Computed values

[r²SCAN+SOC] BaSr3S4 in Cmmm: SOC-induced split-off energy of the valence band = 0.12 eV, valence-band spin splitting = 0.00 meV, VB spin-splitting coefficient α = 0.00 eV Å, CB spin splitting = 0.00 meV, conduction-band spin-splitting coefficient α = 0.00 eV Å